{"compound": "ZnSc2GeO6", "space_group": "R3", "method": "r²SCAN", "electronic permittivity": 4.28, "ionic permittivity": 13.8, "refractive index": 2.07, "birefringence": 0.046, "reflectance below the gap": 0.121, "electronic polarisability [Å³ per formula unit]": 13.4}
{"compound": "monoclinic Ge2O7Rb6", "space_group": "#14", "method": "r²SCAN", "hole mass (at 4° from c) [m_e]": 4.2, "hole mass (along b) [m_e]": 4.2, "hole mass (at 4° from the normal to the bc plane) [m_e]": 16}
{"compound": "tetragonal BeO6Sb2", "space_group": "#136", "method": "r²SCAN", "electron mass (in the ab plane) [m_e]": 0.34, "electron mass (along c) [m_e]": 0.29}
{"compound": "cubic In2Ni", "space_group": "#225", "method": "r²SCAN", "density [g/cm³]": 8.18, "energy above competing phases [meV/atom]": 11, "cohesive energy [eV/atom]": 3.34, "states at Fermi level [per eV per atom]": 0.43}
{"compound": "orthorhombic GaRh5Zn6", "space_group": "#71", "method": "r²SCAN", "interband ε2 (3 eV)": 10, "interband ε2 (5 eV)": 9.2}
{"compound": "orthorhombic O8Pb2UY", "space_group": "#65", "method": "r²SCAN", "computed band gap with spin-orbit coupling [eV]": 0.00}
{"compound": "rutile O2Ti", "space_group": "#136", "system": "interstitial C", "method": "r2SCAN with HSE06 band edges", "unpaired electrons (charge +4)": 0.00, "unpaired electrons (charge +3)": 1}
{"compound": "X1-La2O5Si", "system": "La self-interstitial", "method": "r2SCAN with HSE06 band edges", "transition level above valence band (+3/+2) [eV]": 4.38, "transition level below conduction band (+3/+2) [eV]": 1.86, "transition level above valence band (+2/+1) [eV]": 4.60, "transition level below conduction band (+2/+1) [eV]": 1.63, "transition level above valence band (+1/0) [eV]": 5.14, "transition level below conduction band (+1/0) [eV]": 1.09}